First-principles data

formula, symmetry, functional, result
orthorhombic Ce(AsO4)F, "Pnma, #62", r²SCAN, energy above hull 0.0 meV/atom; cohesive energy 5.31 eV/atom; density 4.80 g/cm³
CaGe2O5, Pbam, r²SCAN, bulk modulus 167 GPa